| Formula | Space group | System | Functional | Maximum distance from S to its first-shell neighbors [angstrom] | Volumetric strain [%] |
|---|---|---|---|---|---|
| C3H20N4S10 | Fmm2 | at 0.5 GPa | r2SCAN+D3(BJ) | 1.724 | -3.724 |